{"formula": "NiPtAl2", "sg": "P21, no. 4", "xc": "r2SCAN meta-GGA", "total magnetic moment per formula unit [μB]": 0.00}